DFT results

crystal; symmetry; case; method; remark; result
scandium nickel carbide Sc4Ni2C5; Pmm2; -; r2SCAN, from the Fermi surface; -; average plasma frequency 2.80 eV
CsNaZrTe3; Cmcm; -; r2SCAN+rVV10; -; "average net Bader charge per Cs atom 0.82 e; average net Bader charge per Na atom 0.84 e; average net Bader charge per Zr atom 1.77 e; average net Bader charge per Te atom -1.14 e"
SrHfxZr1−xO3 (x = 0.25); I4/mcm; randomly substituted solid solution; r2SCAN; The cell didn't keep the structure that is given, since the atoms of one kind of site moved 0.36 Å together, so its values are those of a distorted form; "average length of the hafnium–oxygen bonds in this structure 2.08 Å; average length of the zirconium–oxygen bonds in this structure 2.10 Å"
strontium iron aluminum oxide SrFeAlO4; I-4; -; r2SCAN+U shifted to the HSE06 gap; -; "refractive index n (λ → ∞) 1.74; high-frequency relative permittivity 3.03; real part of the complex refractive index at 589 nm 1.77; long-wavelength birefringence 0.065; birefringence (λ = 589 nm) 0.072; V-number 31"